## CrPt₃O₈ (P6₃mc, no. 186)
r²SCAN results
entropy of lattice vibrations at 50 K: 12 J/(mol K)
entropy of lattice vibrations at 100 K: 42 J/(mol K)
entropy of lattice vibrations at 200 K: 118 J/(mol K)
entropy of lattice vibrations at 298 K: 192 J/(mol K)
entropy of lattice vibrations at 600 K: 365 J/(mol K)
entropy of lattice vibrations at 1000 K: 509 J/(mol K)

## Os₂LuSi₂ (I4/mmm, no. 139)
first-order quasi-harmonic phonons in HSE06 (with r2SCAN's k-mesh correction) results
mean linear thermal expansivity αV/3 at 300 K from HSE06: 6.1 10⁻⁶/K
mean linear thermal expansion coefficient from 300 to 1000 K calculated with HSE06: 6.6 10⁻⁶/K
HSE06 Grüneisen parameter γ at 300 K: 1.51
HSE06 thermal pressure coefficient at 300 K: 3.43 MPa/K
Reuss bulk modulus BR at 300 K (HSE06): 183.1 GPa
HSE06 isobaric heat capacity at 300 K: 112.5 J/(mol K)

## Ga₂Pd₂Lu (I4/mmm, no. 139)
PBEsol+DMFT results
electronic specific-heat coefficient γ: 7.075 mJ/(mol K²)

## Ag2Al5 (C2/m)
r²SCAN results
E above hull: 22 meV atom⁻¹
atomisation energy per atom: 3.39 eV per atom
Fermi-level density of states: 0.29 per eV per atom
bare linear specific-heat coefficient γb: 4.83 mJ/(mol K²)
density: 5.11 g/cm3